Simulation summary

monoclinic Co2PtAl4 in C2/m
functional: PBEsol
unit cell volume: 187.3 Å³
number of atoms in the cell: 14

trigonal BaCu2GeS4 in P3121
functional: revPBE+D3
unit cell volume: 502.6 Å³
number of atoms in the cell: 24

tetragonal Ta3Pb in I-42m
functional: SevenNet-l3i5 (machine-learned potential)
unit cell volume: 641.7 Å³
number of atoms in the cell: 32

trigonal NaLiCu4Sn2 in P-3m1
functional: r2SCAN+rVV10
unit cell volume (16 atoms): 294.1 Å³

CuAu-I ordered InGaAs2
functional: PET-OMAD-S (machine-learned potential)
unit cell volume: 101.7 Å³
number of atoms in the cell: 4

monoclinic Ga2TaSbO8 in Pc
functional: r2SCAN
unit cell volume (Z = 2): 260.4 Å³

monoclinic Co2VO4 in Cm
functional: r2SCAN+U
unit cell volume: 295.7 Å³
number of atoms in the cell: 28

TiAu6Al6 in Immm
functional: EAM (force field)
remark: doubtful: it relaxed to a cell whose proportions differ from the given one's by over 8%
unit cell volume: 482.9 Å³
number of atoms in the cell: 26

rhombohedral K4BeP2 in R-3m
functional: r2SCAN
unit cell volume (hexagonal axes, 21 atoms): 675.6 Å³
volume per atom: 32.17 Å³

CsN3 in R-3m
functional: PBEsol+D3(BJ)
unit cell volume (hexagonal axes, Z = 3): 306.9 Å³

orthorhombic K2MgSiS4 in Fddd
functional: r2SCAN+rVV10
unit cell volume: 1660 Å³
number of atoms in the cell: 64

tetragonal Ga2AlP3 in I-4m2
functional: GFN1-xTB (tight binding)
unit cell volume (Z = 2): 265.3 Å³